Simulation summary

Formula	Symmetry	Functional	Remark	Total magnetic moment per formula unit [μB]
tetragonal Zn2Mn	No. 123	PBEsol+SOC	not the ground state	2.71
tetragonal Rh2GdGeSi	No. 107	GGA-PBE	-	0.00
Nd6O7Se2	P-3m1	r²SCAN	4f moments left out	0.00
orthorhombic CoLu2Ge4	No. 63	GGA-PBE	-	0.00
tetragonal Li2BeC2N4	No. 122	HSE	-	0.00
monoclinic W2CrNaO8	No. 13	PBE+U	-	0.00
orthorhombic W2Ta3B12	No. 71	r²SCAN	-	0.00
orthorhombic SnIn5Np2	No. 55	r²SCAN	-	0.00
hexagonal AlPt3Lu3Si2	No. 189	r²SCAN	-	0.00
hexagonal Bi4Zn2Y3Li	No. 194	r²SCAN	-	0.00
MgZnVO4	Imma	BEEF-vdW	other calculations of this phase find no net moment	1.00
triclinic CoBaP2O7	No. 2	PBE+U	other calculations of this phase find no net moment	3.00
La2GaGe2	Amm2	r²SCAN	-	0.48
orthorhombic CuGd2BaO5	No. 62	PBE+D3	in its own antiferromagnetic order	0.00
cubic AlAgPtRu	No. 215	GGA-PBEsol	doubtful	0.40
orthorhombic HgAg2GeO4	No. 42	r²SCAN	-	0.00
tetragonal ZnBeCu2	No. 123	GGA-PBE	-	0.00
NiPt2Ag5	Cmmm	GGA-PBEsol	-	0.28
rhombohedral V2TaHfO6	No. 146	v2-sregTM	another spin order may be lower	1.00
trigonal CuMgScP2	No. 156	r²SCAN	-	0.00
Mo3Ir	Pm-3n	r²SCAN	-	0.00
monoclinic Cr2Ti2C3	No. 12	r²SCAN	-	0.00
trigonal LiNaKP	No. 164	r²SCAN	-	0.00
orthorhombic SnAl8O14	No. 26	r²SCAN	-	0.00